Simulation summary

r2SCAN+U run on PuNa2F6 [Immm, orthorhombic] finished: calculated band gap = 2.59 eV